Simulation summary

| Formula | Symmetry | Theory | 900 K conductivity-to-relaxation-time ratio (undoped) [×10¹⁸ per Ω m s] |
|---|---|---|---|
| Sc2GeS4 | Pnma | HSE06 + spin-orbit coupling | 5.2e-05 |